Simulation summary

MoF$_5$ (space group #12) was studied in vdW-DF2, where its μ$_{spin}$(Mo) equals 0.47 μB.